First-principles data

r2SCAN+D3(BJ) gives tin(IV) bromide (SnBr4) [No. 215] a unit cell volume (5 atoms) of 182.0 Å³ and a volume per atom of 36.40 Å³.
BEEF-vdW gives LiBC7 [No. 62] a conventional cell volume (36 atoms) of 333.7 Å³.
PBEsol gives PbCuF4 [No. 12] a cell volume V (Z = 2) of 182.2 Å³.
r2SCAN+rVV10 predicts that CsGeBi [P63mc] has a unit cell volume (6 atoms) of 226.6 Å³.
r2SCAN predicts that RbBeH3 [Pm-3m] has a unit cell volume (5 atoms) of 52.70 Å³.
MACE-MPA-0 (machine-learned potential) gives YSc2InN4 [No. 119] a unit cell volume of 203.3 Å³, a number of atoms in the cell of 16 and a volume per atom of 12.71 Å³.
r2SCAN gives VRh2Ag [No. 40] a conventional cell volume of 228.1 Å³, a number of atoms in the cell of 16 and a volume per atom of 14.26 Å³.
r2SCAN gives Ag2Cu2O3 [No. 141] a conventional cell volume of 369.3 Å³ and a number of formula units Z of 4.
r2SCAN+rVV10 predicts that CaNiN [P4/mmm] has a cell volume (Z = 1) of 43.92 Å³.
LAK predicts that HfCd [P4/nmm] has a unit cell volume (Z = 2) of 90.92 Å³.
PBEsol gives Ba4RhAsBr2 [No. 10] a volume of the conventional unit cell (8 atoms) of 282.2 Å³.
r2SCAN+rVV10 gives P2S5 [Fdd2] a conventional cell volume of 1426 Å³, a number of atoms in the cell of 56 and a volume per atom of 25.46 Å³.